DFT results

Crystal & Space group & Functional & Anisotropic Migdal–Eliashberg critical temperature Tc calculated with r²SCAN [K] & expt. \\
\hline
orthorhombic CuLaSi2 & Cmcm, #63 & anisotropic Eliashberg theory in r2SCAN & 0.4 & - \\
rhombohedral Mo6HgS8 & R-3, #148 & anisotropic Eliashberg theory in r2SCAN & 19.0 & Mo6HgS8 (monoclinic Mo2S3 type): superconducting temperature 6.3 K (synthesised at high pressure, not Chevrel phase) \\